Calculated properties

With r2SCAN+rVV10 shifted to the HSE06 gap, we obtain for Cs2 Po4 Rb1 Ta1 (space group I-42m) a n(0) of 2.40, a high-frequency relative permittivity of 5.77, a refractive index at 589 nm of 2.91, a birefringence in the long-wavelength limit of 0.022, a birefringence at 589 nm of 0.035 and a photon energy at which the direct absorption coefficient reaches 1 μm⁻¹ of 1.83 eV.
With r2SCAN shifted to the HSE06 gap, we obtain for Eu1 F8 Lu2 (space group C2/m) a n(0) of 1.58, a high-frequency relative permittivity of 2.50, a refractive index at 589 nm of 1.59, a birefringence in the long-wavelength limit of 0.017, a birefringence at 589 nm of 0.017 and a Vd of 68.
Calculations on F7 Fe2 Ra1 (space group P-1) with r2SCAN+U shifted to the HSE06 gap yield a n(0) of 1.60, a high-frequency relative permittivity of 2.56, a refractive index at 589 nm of 1.63, a birefringence in the long-wavelength limit of 0.021, a birefringence at 589 nm of 0.026 and a photon energy at which the direct absorption coefficient reaches 1 μm⁻¹ of 3.35 eV.
Calculations on BaEuSiS4 (space group P21/m) with r2SCAN+rVV10 shifted to the HSE06 gap yield a n(0) of 2.16, a high-frequency relative permittivity of 4.66, a refractive index at 589 nm of 2.27, a birefringence in the long-wavelength limit of 0.066, a birefringence at 589 nm of 0.094 and a photon energy at which the direct absorption coefficient reaches 1 μm⁻¹ of 2.33 eV.
With r2SCAN+rVV10 shifted to the HSE06 gap, we obtain for KZnNpS3 (space group Cmcm) a n(0) of 2.31, a high-frequency relative permittivity of 5.35, a refractive index at 589 nm of 2.49, a birefringence in the long-wavelength limit of 0.383, a birefringence at 589 nm of 0.591 and a photon energy at which the direct absorption coefficient reaches 1 μm⁻¹ of 1.81 eV.
With r2SCAN+U shifted to the HSE06 gap, we obtain for Sr2TaMoO6 (space group Fm-3m) a n(0) of 2.30, a high-frequency relative permittivity of 5.29, a refractive index at 589 nm of 2.51, a photon energy at which the direct absorption coefficient reaches 1 μm⁻¹ of 2.80 eV, a calculated energy difference ΔE (absorption onset minus band gap) of 1.44 eV and a photon energy at which the direct absorption coefficient reaches 10 μm⁻¹ of 2.89 eV.
With r2SCAN+rVV10 shifted to the HSE06 gap, we obtain for Mn1 Pa2 S6 (space group Pnnm) a n(0) of 2.79, a high-frequency relative permittivity of 7.78, a refractive index at 589 nm of 3.76, a birefringence in the long-wavelength limit of 0.170, a birefringence at 589 nm of 0.523 and a photon energy at which the direct absorption coefficient reaches 1 μm⁻¹ of 1.96 eV.
With r2SCAN shifted to the HSE06 gap, we obtain for NaCaPS4 (space group P21/m) a n(0) of 2.09, a high-frequency relative permittivity of 4.38, a refractive index at 589 nm of 2.16, a birefringence in the long-wavelength limit of 0.046, a birefringence at 589 nm of 0.055 and a Vd of 22.
Calculations on O8 Ra2 Sr1 V2 (space group R3m) with r2SCAN shifted to the HSE06 gap yield a n(0) of 1.96, a high-frequency relative permittivity of 3.82, a refractive index at 589 nm of 2.00, a birefringence in the long-wavelength limit of 0.016, a birefringence at 589 nm of 0.018 and a Vd of 34.
With r2SCAN shifted to the HSE06 gap, we obtain for Al1 F6 Ru1 (space group R-3) a n(0) of 1.57, a high-frequency relative permittivity of 2.47, a refractive index at 589 nm of 1.59, a birefringence in the long-wavelength limit of 0.001, a birefringence at 589 nm of 0.004 and a Vd of 36.
Calculations on Ni(IO3)2·4H2O (space group P21/c) with r2SCAN+rVV10 shifted to the HSE06 gap yield a n(0) of 1.77, a high-frequency relative permittivity of 3.12, a refractive index at 589 nm of 1.79, a birefringence in the long-wavelength limit of 0.088, a birefringence at 589 nm of 0.094 and a Vd of 41.
With r2SCAN+rVV10 shifted to the HSE06 gap, we obtain for Rb2MnNp2S6 (space group C2/m) a n(0) of 2.24, a high-frequency relative permittivity of 5.03, a refractive index at 589 nm of 2.52, a birefringence in the long-wavelength limit of 0.280, a birefringence at 589 nm of 0.635 and a photon energy at which the direct absorption coefficient reaches 1 μm⁻¹ of 2.21 eV.
With r2SCAN+U+rVV10 shifted to the HSE06 gap, we obtain for CuMn2Br5 (space group Cm) a n(0) of 1.82, a high-frequency relative permittivity of 3.32, a refractive index at 589 nm of 1.87, a birefringence in the long-wavelength limit of 0.099, a birefringence at 589 nm of 0.106 and a Vd of 24.
Calculations on La1 Pu2 Se6 Tl3 (space group C2/m) with r2SCAN+rVV10 shifted to the HSE06 gap yield a n(0) of 2.60, a high-frequency relative permittivity of 6.77, a refractive index at 589 nm of 2.83, a birefringence in the long-wavelength limit of 0.058, a birefringence at 589 nm of 0.164 and a photon energy at which the direct absorption coefficient reaches 1 μm⁻¹ of 2.22 eV.
With r2SCAN shifted to the HSE06 gap, we obtain for O5 Ru1 S1 (space group C2/c) a n(0) of 2.86, a high-frequency relative permittivity of 8.16, a birefringence in the long-wavelength limit of 2.114, a birefringence at 589 nm of 4.648, a photon energy at which the direct absorption coefficient reaches 1 μm⁻¹ of 2.30 eV and a calculated energy difference ΔE (absorption onset minus band gap) of 0.14 eV.
Calculations on ordered Cs2RbSb0.5As0.5 (space group P-6m2) with r2SCAN+rVV10 shifted to the HSE06 gap yield a n(0) of 2.63, a high-frequency relative permittivity of 6.90, a refractive index at 589 nm of 2.55, a birefringence in the long-wavelength limit of 0.068, a birefringence at 589 nm of 1.217 and a photon energy at which the direct absorption coefficient reaches 1 μm⁻¹ of 0.91 eV.
With r2SCAN shifted to the HSE06 gap, we obtain for Cs1 F5 Pu1 (space group C2/c) a n(0) of 1.40, a high-frequency relative permittivity of 1.96, a refractive index at 589 nm of 1.41, a birefringence in the long-wavelength limit of 0.043, a birefringence at 589 nm of 0.042 and a Vd of 60.
Calculations on Fr2KGa3F12 (space group R-3m) with r2SCAN shifted to the HSE06 gap yield a n(0) of 1.48, a high-frequency relative permittivity of 2.18, a refractive index at 589 nm of 1.48, a birefringence in the long-wavelength limit of 0.009, a birefringence at 589 nm of 0.010 and a Vd of 94.
Calculations on Al1 As2 Ba1 Li1 (space group C2/m) with r2SCAN shifted to the HSE06 gap yield a n(0) of 2.93, a high-frequency relative permittivity of 8.60, a refractive index at 589 nm of 3.43, a birefringence in the long-wavelength limit of 0.148, a birefringence at 589 nm of 0.378 and a photon energy at which the direct absorption coefficient reaches 1 μm⁻¹ of 1.46 eV.
Calculations on Fr1 O4 Rb1 S1 (space group P3m1) with r2SCAN shifted to the HSE06 gap yield a n(0) of 1.59, a high-frequency relative permittivity of 2.52, a refractive index at 589 nm of 1.60, a birefringence in the long-wavelength limit of 0.004, a birefringence at 589 nm of 0.004 and a Vd of 75.
With r2SCAN shifted to the HSE06 gap, we obtain for CmIO5 (space group C2/c) a n(0) of 2.02, a high-frequency relative permittivity of 4.10, a refractive index at 589 nm of 2.10, a birefringence in the long-wavelength limit of 0.114, a birefringence at 589 nm of 0.158 and a Vd of 15.
Calculations on Cl6 Mn1 Zn2 (space group C2/c) with r2SCAN+U+rVV10 shifted to the HSE06 gap yield a n(0) of 1.80, a high-frequency relative permittivity of 3.25, a refractive index at 589 nm of 1.83, a birefringence in the long-wavelength limit of 0.007, a birefringence at 589 nm of 0.006 and a Vd of 40.
With r2SCAN shifted to the HSE06 gap + SOC, we obtain for Bi1 O6 Sc1 W1 (space group P-31c) a n(0) of 2.40, a high-frequency relative permittivity of 5.78, a refractive index at 589 nm of 2.56, a birefringence in the long-wavelength limit of 0.015, a birefringence at 589 nm of 0.004 and a photon energy at which the direct absorption coefficient reaches 1 μm⁻¹ of 2.94 eV.
Calculations on Sb2O2(CO3) (space group Cm) with r2SCAN+rVV10 shifted to the HSE06 gap yield a n(0) of 2.02, a high-frequency relative permittivity of 4.06, a refractive index at 589 nm of 2.07, a birefringence in the long-wavelength limit of 0.128, a birefringence at 589 nm of 0.142 and a Vd of 24.
Calculations on Mg2Cd2Te3Se (space group C2) with r2SCAN+rVV10 shifted to the HSE06 gap yield a n(0) of 2.42, a high-frequency relative permittivity of 5.86, a refractive index at 589 nm of 2.64, a birefringence in the long-wavelength limit of 0.006, a birefringence at 589 nm of 0.010 and a photon energy at which the direct absorption coefficient reaches 1 μm⁻¹ of 2.40 eV.
With r2SCAN+rVV10 shifted to the HSE06 gap, we obtain for Ba1 Rb2 Se4 Th1 (space group P2/m) a n(0) of 2.19, a high-frequency relative permittivity of 4.78, a refractive index at 589 nm of 2.32, a birefringence in the long-wavelength limit of 0.123, a birefringence at 589 nm of 0.162 and a photon energy at which the direct absorption coefficient reaches 1 μm⁻¹ of 3.35 eV.
With r2SCAN shifted to the HSE06 gap, we obtain for Cu1 La3 O6 (space group P2/m) a n(0) of 2.19, a high-frequency relative permittivity of 4.81, a refractive index at 589 nm of 2.33, a birefringence in the long-wavelength limit of 0.297, a birefringence at 589 nm of 0.432 and a photon energy at which the direct absorption coefficient reaches 1 μm⁻¹ of 2.64 eV.
With r2SCAN shifted to the HSE06 gap, we obtain for Hf1 Mg1 N2 (space group I41/amd) a n(0) of 2.62, a high-frequency relative permittivity of 6.89, a refractive index at 589 nm of 2.79, a birefringence in the long-wavelength limit of 0.034, a birefringence at 589 nm of 0.063 and a photon energy at which the direct absorption coefficient reaches 1 μm⁻¹ of 2.97 eV.
Calculations on C12H13N2O8V (space group P-1) with r2SCAN+rVV10 shifted to the HSE06 gap yield a n(0) of 1.78, a high-frequency relative permittivity of 3.17, a refractive index at 589 nm of 1.83, a birefringence in the long-wavelength limit of 0.257, a birefringence at 589 nm of 0.285 and a Vd of 25.
With r2SCAN+rVV10 shifted to the HSE06 gap, we obtain for C9H11IO3 (space group P-1) a n(0) of 1.71, a high-frequency relative permittivity of 2.92, a refractive index at 589 nm of 1.73, a birefringence in the long-wavelength limit of 0.135, a birefringence at 589 nm of 0.149 and a Vd of 41.
With r2SCAN shifted to the HSE06 gap, we obtain for Ag1 F8 Hg2 Mg1 (space group P-1) a n(0) of 1.70, a high-frequency relative permittivity of 2.89, a refractive index at 589 nm of 1.75, a birefringence in the long-wavelength limit of 0.148, a birefringence at 589 nm of 0.203 and a Vd of 13.
Calculations on B1 Ba1 F6 Rb1 (space group P1) with r2SCAN shifted to the HSE06 gap yield a n(0) of 1.44, a high-frequency relative permittivity of 2.07, a refractive index at 589 nm of 1.44, a birefringence in the long-wavelength limit of 0.012, a birefringence at 589 nm of 0.013 and a Vd of 110.